Ca5Si2N6 (C2/m), interstitial hydrogen atom, at the allowed chemical potentials that minimize its formation energy
functional: r2SCAN with HSE06 band edges
formation energy at the VBM for charge state +1: -0.71 eV
formation energy at the VBM for charge state -1: 3.28 eV

Cu2P7 (C2/m), germanium substitutional on phosphorus, 8j site at (0.12, 0.34, 0.17), most favorable growth conditions for the defect
functional: r2SCAN with HSE06 band edges
formation energy at the VBM for charge state 0: 1.04 eV
formation energy at the VBM for charge state -1: 1.09 eV

ZnAlSbTe (R3m), zinc vacancy, at the allowed chemical potentials that minimize its formation energy
functional: r2SCAN+rVV10 with HSE06 band edges
remark: further charges may be stable
formation energy at the VBM for charge state -1: 1.81 eV
formation energy at the VBM for charge state -2: 2.60 eV

Ba2OTe (P4/nmm), nitrogen substitutional on oxygen, at the allowed chemical potentials that minimize its formation energy
functional: r2SCAN+rVV10 with HSE06 band edges
formation energy at the VBM for charge state 0: 1.31 eV
formation energy at the VBM for charge state -1: 3.15 eV

La3ZnGaSe7 (P6_3), zirconium substitutional on lanthanum, at the allowed chemical potentials that minimize its formation energy
functional: r2SCAN+rVV10 with HSE06 band edges
remark: further charges may be stable
formation energy at the VBM for charge state +1: 0.46 eV
formation energy at the VBM for charge state 0: 1.96 eV
formation energy at the VBM for charge state -1: 3.91 eV
formation energy at the VBM for charge state -2: 5.85 eV
formation energy at the VBM for charge state -3: 8.43 eV

ordered AgGa0.5Al0.5O2 (P-3m1), fluorine substitutional on oxygen, Wyckoff position 2d (1/3, 2/3, 0.08), in equilibrium with the host's decomposition products
functional: r2SCAN with HSE06 band edges
formation energy at the VBM for charge state +1: -0.15 eV
formation energy at the VBM for charge state 0: 2.21 eV

Sb4O4(SO4)(OH)2 (Pca2_1), hydrogen vacancy, 4a site at x = 0.14, y = -0.02, z = 0.11, in equilibrium with the competing phases the host would decompose into
functional: r2SCAN with HSE06 band edges
remark: further charges may be stable
formation energy at the VBM for charge state +1: 0.12 eV
formation energy at the VBM for charge state 0: 1.69 eV
formation energy at the VBM for charge state -1: 2.62 eV

SrCu2O4 (I4_1/a), native oxygen interstitial, equilibrated with the crystal's decomposition phases
functional: r2SCAN with HSE06 band edges
remark: further charges may be stable
formation energy at the VBM for charge state 0: 2.44 eV

YIn3S6 (P2_1/m), interstitial hydrogen atom, at the allowed chemical potentials that minimize its formation energy
functional: r2SCAN with HSE06 band edges
formation energy at the VBM for charge state +1: -0.28 eV
formation energy at the VBM for charge state 0: 1.69 eV
formation energy at the VBM for charge state -1: 4.21 eV

Ba2ZnSb2 (Ibam), antimony vacancy, at the allowed chemical potentials that minimize its formation energy
functional: r2SCAN+rVV10 with HSE06 band edges
remark: further charges may be stable
formation energy at the VBM for charge state +1: 1.10 eV
formation energy at the VBM for charge state 0: 1.87 eV

SrBi6O4(PO4)4 (P-1), interstitial O, in the growth that favours it most
functional: r2SCAN with HSE06 band edges
formation energy at the VBM for charge state +4: -0.11 eV
formation energy at the VBM for charge state +3: 0.23 eV
formation energy at the VBM for charge state +2: 0.97 eV
formation energy at the VBM for charge state +1: 1.79 eV
formation energy at the VBM for charge state 0: 2.77 eV
formation energy at the VBM for charge state -1: 5.37 eV

Li6NBr3 (Ibca), native bromine interstitial, at the allowed chemical potentials that minimize its formation energy
functional: r2SCAN with HSE06 band edges
formation energy at the VBM for charge state +1: 2.15 eV
formation energy at the VBM for charge state 0: 3.22 eV
formation energy at the VBM for charge state -1: 4.44 eV

AgCuAl2Te4 (I-42m), fluorine substitutional on tellurium, at the allowed chemical potentials that minimize its formation energy
functional: r2SCAN+rVV10 with HSE06 band edges
formation energy at the VBM for charge state +1: 2.03 eV
formation energy at the VBM for charge state 0: 3.05 eV
formation energy at the VBM for charge state -1: 3.37 eV

Cs2GeCl6 (Fm-3m), oxygen substitutional on chlorine, at the allowed chemical potentials that minimize its formation energy
functional: r2SCAN+rVV10 with HSE06 band edges
formation energy at the VBM for charge state +1: 0.85 eV
formation energy at the VBM for charge state 0: 2.45 eV
formation energy at the VBM for charge state -1: 4.84 eV

ordered Mg0.4Cd0.6Se (I-4m2), magnesium vacancy, at the allowed chemical potentials that minimize its formation energy
functional: r2SCAN+rVV10 with HSE06 band edges
formation energy at the VBM for charge state -2: 4.25 eV

K2AgSbS4 (Pnn2), fluorine substitutional on sulfur, growth environment most conducive to this defect, lattice site 4c (0.04, 0.8, 0.32)
functional: r2SCAN+rVV10 with HSE06 band edges
formation energy at the VBM for charge state +1: 0.50 eV
formation energy at the VBM for charge state 0: 1.39 eV
formation energy at the VBM for charge state -1: 2.01 eV

ordered Cd0.5Zn0.5Te (P-4m2), nitrogen substitutional on tellurium, at the allowed chemical potentials that minimize its formation energy
functional: r2SCAN+rVV10 with HSE06 band edges
formation energy at the VBM for charge state 0: 3.05 eV
formation energy at the VBM for charge state -1: 3.11 eV

BiO(IO3) (Pca2_1), native oxygen interstitial, equilibrated with the crystal's decomposition phases
functional: r2SCAN+rVV10 with HSE06 band edges
formation energy at the VBM for charge state +2: -0.19 eV
formation energy at the VBM for charge state +1: 0.64 eV
formation energy at the VBM for charge state 0: 1.77 eV
formation energy at the VBM for charge state -1: 3.61 eV
formation energy at the VBM for charge state -2: 5.10 eV

hexagonal Li3P (P63/mmc), Se on P's site, in the growth that favours it most
functional: r2SCAN with HSE06 band edges
formation energy at the VBM for charge state +1: -1.08 eV
formation energy at the VBM for charge state 0: 0.18 eV

α-SrCN2 (Pnma), phosphorus substitutional on nitrogen, growth environment most conducive to this defect, lattice site 4c (0.42, 0.25, 0.32)
functional: r2SCAN with HSE06 band edges
remark: further charges may be stable
formation energy at the VBM for charge state +1: 0.64 eV
formation energy at the VBM for charge state 0: 1.65 eV

In2Te2Se (Cc), selenium-on-tellurium antisite, under growth conditions most conducive to the defect, on the 4a site at (0.15, 0.28, 0.9)
functional: r2SCAN+rVV10 with HSE06 band edges
formation energy at the VBM for charge state +2: 0.96 eV
formation energy at the VBM for charge state 0: 0.04 eV

HfZr3O8 (P1), interstitial Zr, in the growth that favours it most
functional: r2SCAN with HSE06 band edges
remark: further charges may be stable
formation energy at the VBM for charge state +3: -5.85 eV
formation energy at the VBM for charge state +2: -2.49 eV
formation energy at the VBM for charge state +1: 1.14 eV
formation energy at the VBM for charge state 0: 5.11 eV

C15H10Cl2O (P-1), fluorine substitutional on oxygen, equilibrated with the crystal's decomposition phases
functional: r2SCAN+rVV10 with HSE06 band edges
remark: further charges may be stable
formation energy at the VBM for charge state +1: -1.11 eV
formation energy at the VBM for charge state 0: -0.05 eV
formation energy at the VBM for charge state -1: 3.56 eV

tetragonal Zn2TiO4, titanium vacancy, at the allowed chemical potentials that minimize its formation energy
functional: r2SCAN with HSE06 band edges
remark: further charges may be stable
formation energy at the VBM for charge state -3: 10.82 eV
formation energy at the VBM for charge state -4: 12.98 eV